DFT results

[MACE-MPA-0 (machine-learned potential)] Ir₂CoMo in P4/mmm: volume of the unit cell (Z = 1) = 54.98 Å³